Calculated properties

ensemble Monte Carlo (on r²SCAN's valleys corrected by HSE06, with an input set by hand) gives defect chalcopyrite HgAl₂Te₄ (bands: hse06, direction: fastest, kelvin: 300, field: 100, length: 50, height: 0.45) (remark: with an input chosen by hand) an electron mobility along the field by Monte Carlo of 290 cm²/(V s).